{"formula": "SrCa3Mn3TiO12", "sg": "Amm2, no. 38", "xc": "r²SCAN+U", "conduction-band effective mass [mₑ]": 0.43}
{"formula": "Yb2Ti2O7", "sg": "Fd-3m", "xc": "DFT-r2SCAN", "conduction-band effective mass [mₑ]": 18.00}
{"formula": "lanthanum orthotantalate", "sg": "I41/a, no. 88", "case": "at 5 GPa", "xc": "DFT-r2SCAN", "conduction-band effective mass [mₑ]": 2.00}
{"formula": "zinc diphosphide", "sg": "Pna21, no. 33", "case": "at 20 GPa", "xc": "DFT-PBEsol", "conduction-band effective mass [mₑ]": 0.42}
{"formula": "K2Cu2SSe", "sg": "Amm2, no. 38", "xc": "r²SCAN+D3(BJ)-ATM", "conduction-band effective mass [mₑ]": 0.37}
{"formula": "Ca4Bi6O13", "sg": "Amm2", "xc": "DFT-r2SCAN", "remark": "doubtful", "conduction-band effective mass [mₑ]": 0.37}
{"formula": "B4NPAs2", "sg": "Pm, no. 6", "xc": "DFT-r2SCAN", "conduction-band effective mass [mₑ]": 0.48}
{"formula": "MnBr2", "sg": "R-3m", "xc": "r²SCAN+U+rVV10", "conduction-band effective mass [mₑ]": 1.60}
{"formula": "Rb4Al2S5", "sg": "Pna21, no. 33", "xc": "r²SCAN+rVV10", "conduction-band effective mass [mₑ]": 0.35}
{"formula": "Pb3Ge5Se2Te6", "sg": "Cm, no. 8", "case": "-0.5% uniaxial strain along [100]", "xc": "DFT-r2SCAN", "conduction-band effective mass [mₑ]": 0.42}
{"formula": "RbBiBe2Cl8", "sg": "R-3, no. 148", "xc": "r²SCAN+rVV10", "conduction-band effective mass [mₑ]": 4.50}
{"formula": "CsK3Te2", "sg": "P-4m2", "xc": "DFT-r2SCAN", "conduction-band effective mass [mₑ]": 0.32}
{"formula": "KPbInBr6", "sg": "P-31c, no. 163", "xc": "r²SCAN+rVV10", "conduction-band effective mass [mₑ]": 2.80}
{"formula": "InGaAl5P7", "sg": "R3m", "case": "+1% biaxial strain in the (0001) plane", "xc": "DFT-r2SCAN", "conduction-band effective mass [mₑ]": 0.34}
{"formula": "C6H5N2Cl", "sg": "P-1", "xc": "r²SCAN+rVV10", "conduction-band effective mass [mₑ]": 14.00}
{"formula": "BiCm3Sn4O14", "sg": "R-3m", "xc": "DFT-r2SCAN", "conduction-band effective mass [mₑ]": 0.47}
{"formula": "NaIrCl6", "sg": "C2/c", "xc": "r²SCAN+rVV10", "conduction-band effective mass [mₑ]": 4.60}
{"formula": "K2CuMnBr6", "sg": "I4/m, no. 87", "xc": "r²SCAN+U+rVV10", "conduction-band effective mass [mₑ]": 0.80}
{"formula": "Li4Y3InS8", "sg": "R-3m", "xc": "DFT-r2SCAN", "conduction-band effective mass [mₑ]": 0.36}
{"formula": "K2Ag2ZrS4", "sg": "C222, no. 21", "xc": "r²SCAN+rVV10", "conduction-band effective mass [mₑ]": 0.46}
{"formula": "BeTlSbCl6", "sg": "P3, no. 143", "case": "isolated sheet, 1 layer", "xc": "HSE12s", "conduction-band effective mass [mₑ]": 4.60}
{"formula": "C2H6O6", "sg": "P21/c, no. 14", "case": "at 6 GPa", "xc": "DFT (LDA)", "conduction-band effective mass [mₑ]": 4.33}
{"formula": "LaSeCl", "sg": "Pmmn, no. 59", "xc": "r²SCAN+D3(BJ)", "remark": "doubtful", "conduction-band effective mass [mₑ]": 1.67}
{"formula": "RbNaAgF6", "sg": "C2, no. 5", "xc": "DFT-r2SCAN", "conduction-band effective mass [mₑ]": 42.00}
{"formula": "CsRbSiTeSe2", "sg": "C2/m", "xc": "r²SCAN+rVV10", "conduction-band effective mass [mₑ]": 1.00}
{"formula": "AgCr3O8", "sg": "C2/m, no. 12", "xc": "r²SCAN+U", "conduction-band effective mass [mₑ]": 7.50}
{"formula": "Na3TlPa2Te6", "sg": "C2/m, no. 12", "xc": "r²SCAN+rVV10", "conduction-band effective mass [mₑ]": 8.70}
{"formula": "MgBeTe2", "sg": "Pmn21, no. 31", "xc": "r²SCAN+rVV10", "conduction-band effective mass [mₑ]": 0.38}
{"formula": "Y2Mo2O7", "sg": "I41/a", "xc": "r²SCAN+U", "conduction-band effective mass [mₑ]": 1.80}
{"formula": "Rb4Au6S5", "sg": "P-62c, no. 190", "xc": "r²SCAN+rVV10", "conduction-band effective mass [mₑ]": 0.33}
{"formula": "RbSO2Br", "sg": "Pmmn", "xc": "r²SCAN+rVV10", "conduction-band effective mass [mₑ]": 0.85}
{"formula": "bismuth trioxide", "sg": "R-3c, no. 167", "xc": "DFT-r2SCAN", "conduction-band effective mass [mₑ]": 0.91}